Chromium on the vanadium site in LaO9V3 in P21/m (crystallographic site 4f, (x, y, z) = (0.44, 0.57, 0.3)) was studied in HSE06 hybrid DFT, where its ε(1+/0) − Ev equals 1.62 eV, its Ec − ε(1+/0) equals 2.58 eV, its ε(0/1-) − Ev equals 2.82 eV and its Ec − ε(0/1-) equals 1.39 eV.

An oxygen vacancy in Ba2CaO6Pd3 in Fmmm (32p position with fractional coordinates 0.19, 0.12, 0.4) was studied in HSE06 hybrid DFT, where its ε(1+/0) − Ev equals 0.42 eV, its Ec − ε(1+/0) equals 2.64 eV, its ε(0/1-) − Ev equals 2.01 eV and its Ec − ε(0/1-) equals 1.05 eV.

A zinc vacancy in HgSe3Zn2 in Cc (site at 0.0 0.25 0.51, multiplicity 4, Wyckoff letter a) was studied in HSE06 hybrid DFT, where its ε(2+/0) − Ev equals 0.27 eV, its Ec − ε(2+/0) equals 1.17 eV, its ε(0/2-) − Ev equals 0.52 eV and its Ec − ε(0/2-) equals 0.92 eV.

Within r²SCAN+rVV10 with HSE06 band edges, magnesium on the lanthanum site in CuLa3Se7Sn in P63 (remark: further charges may be stable) is found to have an ε(0/1-) − Ev of 0.48 eV and an Ec − ε(0/1-) of 1.70 eV.

A lithium antisite on the tellurium site in LiO5TeV in P212121 was studied in r²SCAN with HSE06 band edges, where its ε(1+/1-) − Ev equals 1.66 eV, its Ec − ε(1+/1-) equals 2.36 eV, its ε(1-/3-) − Ev equals 1.88 eV and its Ec − ε(1-/3-) equals 2.14 eV.

An interstitial hydrogen atom in M'-type yttrium tantalate was studied in HSE06 hybrid DFT, where its ε(1+/1-) − Ev equals 4.16 eV and its Ec − ε(1+/1-) equals 1.52 eV.

An oxygen vacancy in fergusonite lutetium tantalate in C2/c (Wyckoff site 8f, x = 0.25, y = 0.47, z = 0.22) was studied in DD-RSH-CAM, where its ε(1-/2-) − Ev equals 6.60 eV.

Lithium on the calcium site in Ca2LaNbO6 in Pc (site at 0.23 0.25 0.75, multiplicity 2, Wyckoff letter a) was studied in r²SCAN with HSE06 band edges (remark: further charges may be stable), where its ε(1+/1-) − Ev equals 1.07 eV and its Ec − ε(1+/1-) equals 4.03 eV.

A scandium antisite on the antimony site in Ca2O6SbSc in P21/c was studied in r²SCAN with HSE06 band edges (remark: further charges may be stable), where its ε(1-/2-) − Ev equals 1.50 eV and its Ec − ε(1-/2-) equals 4.28 eV.

Within DD-RSH-CAM, a fluorine antisite on the sulfur site in FRhS in P3m1 (remark: further charges may be stable) is found to have an ε(1+/1-) − Ev of 1.28 eV and an Ec − ε(1+/1-) of 1.10 eV.

Zr on Y's site next to interstitial H in cubic Y2O3 in Ia-3 was studied in PBE0, where its ε(2+/0) − Ev equals 3.59 eV, its ε(0/1-) − Ev equals 5.67 eV and its ε(1-/2-) − Ev equals 5.90 eV.

Indium on the cadmium site in CdCu2GeSe2Te2 in C2 was studied in HSE06 hybrid DFT, where its ε(1+/0) − Ev equals 0.79 eV and its Ec − ε(1+/0) equals 0.00 eV.

Nitrogen on the silicon site in Al2SiTe in I-42d was studied in r²SCAN+rVV10 with HSE06 band edges (remark: further charges may be stable), where its ε(1+/1-) − Ev equals 1.28 eV and its Ec − ε(1+/1-) equals 0.30 eV.

Within HSE06 hybrid DFT, tellurium on the antimony site in half-Heusler RhSbZr (remark: further charges may be stable) is found to have an ε(1+/0) − Ev of 1.49 eV and an Ec − ε(1+/0) of 0.05 eV.

Within r²SCAN with HSE06 band edges, lanthanum on the mercury site in aktashite (As4Cu6Hg3S12) is found to have an ε(1+/1-) − Ev of 1.01 eV and an Ec − ε(1+/1-) of 0.24 eV.

Within r²SCAN+rVV10 with HSE06 band edges, manganese on the zinc site in BeTe2Zn in Pmn21 is found to have an ε(0/1-) − Ev of 2.38 eV and an Ec − ε(0/1-) of 0.19 eV.